## AcAs2Ni2 (space group P4/nmm)
r2SCAN meta-GGA results
magnetic moment: 0.00 μB/formula unit

## Rh2MnGe (space group I4/mmm)
r2SCAN meta-GGA results
total magnetic moment: 4.99 μB/formula unit

## knebelite (FeMnO4Si)
r²SCAN+U results
net magnetic moment: 0.00 μB per formula unit

## Mn6ZnSnC2 (space group P4/mmm)
GGA-PBEsol results
remark: another spin order may be lower
total spin moment: 8.21 μB/formula unit

## Y8MgSc18N27 (space group P-3m1)
r²SCANh results
net magnetic moment: 0.00 μB/formula unit

## AgTaO3 (space group Pm-3m)
r²SCAN+rVV10 results
magnetic moment: 0.00 μB/formula unit

## Ba2CuInS4 (space group C222)
r2SCAN meta-GGA results
magnetic moment per formula unit: 0.00 μB

## rock-salt ScSb (space group Fm-3m)
r²SCAN+rVV10 results
net magnetic moment per f.u.: 0.00 μ_B

## CsNaThF6 (space group Amm2)
HSE06 hybrid DFT results
magnetic moment: 0.00 μB per formula unit

## Al3Rh2V (space group P4/mmm)
r2SCAN meta-GGA results
magnetic moment per formula unit: 0.00 μB

## NiNb2O6 (space group P42/mnm)
r²SCAN+U+rVV10 results
total spin moment per formula unit: 0.00 μB

## BaPtSn3 (space group I4mm)
r²SCAN+rVV10 results
net magnetic moment: 0.00 μB/formula unit

## Co8Nb3Ti (space group P-4m2)
GGA-PBE results
remark: doubtful; another spin order may be lower
total spin moment: 3.00 μB/formula unit

## GePSbZn (space group P2221)
r²SCAN+rVV10 results
magnetic moment: 0.00 μB per formula unit

## AgGdS2 (space group R-3m)
PBEsol+SOC results
remark: other calculations of this phase find no net moment
net magnetic moment: 6.95 μB/formula unit

## Au11GaSr (space group C2/m)
r2SCAN meta-GGA results
total spin moment per formula unit: 0.00 μB